Simulation summary

| crystal | symmetry | theory | bulk modulus [GPa] |
|---|---|---|---|
| La6SbAs2P3 | C2/m | r2SCAN+rVV10 | 71 |
| HfFeBiPbO$_6$ | R3 | r2SCAN+U | 113 |
| WLuLaB$_6$ | Pbam | DFT-r2SCAN | 201 |
| CuZr$_6$Se$_2$ | P-62m | DFT-r2SCAN | 124 |
| K2TlInSb2 | Cm | DFT (LDA) | 23 |
| AuRbCl$_4$ | C2/c | r2SCAN+rVV10 | 16 |
| Al$_3$Li$_4$Ge$_3$O$_{12}$Cl | P-43n | DFT-r2SCAN | 55 |
| PbAg$_2$BeS$_4$ | I-42m | PET-MAD-S 1.6 (machine-learned potential) | 59 |
| SnFe$_6$Sc$_{12}$ | Im-3 | DFT-r2SCAN | 70 |
| SrLa2Co | R-3m | DFT-r2SCAN | 22 |
| SnAl$_2$Sr$_3$Si | Imm2 | DFT-r2SCAN | 42 |
| Ag8Hg3Sn4TaSe16 | P1 | r2SCAN+rVV10 | 32 |